Computed values

Zr3TiSe8 (space group R-3m) by r²SCAN+D3(BJ) => conventional cell volume (hexagonal axes, 36 atoms) 912.4 Å³, volume per atom 25.34 Å³
CaMgZnN2 (space group P2/m) by r²SCAN => conventional cell volume (Z = 2) 126.4 Å³, volume per atom 12.64 Å³